ThMgAsN (P4/nmm, tetragonal) was studied in r²SCAN, where its enthalpy of formation equals -1.5 eV/atom.

Within r2SCAN+rVV10, KSiHS (P2₁/m, monoclinic) is found to have an enthalpy of formation of -0.8 eV/atom.